According to SCAN, a neutral aluminum vacancy (next to 1 As and 3 Sb) in Al2GaAsSb2 (Cm) (simulation box of 36 atoms) has a calculated widest DOS gap near the Fermi level EF of 0.682 eV and a calculated gap between the highest occupied and lowest unoccupied levels of 0.000 eV. At the DFT-r2SCAN level, NiCoY2Ge4 (Amm2) shows a N(EF) of 0.44 per eV per atom. According to DFT-PBEsol, CuCsClI (Cmcm) has an effective mass of electrons of 0.28 m₀. At the DFT-r2SCAN level, the (10-11) face of lithium arsenide (Li3As) (P6_3/mmc) (Li termination above 2 Li) shows a surface energy per unit area of 0.67 J/m².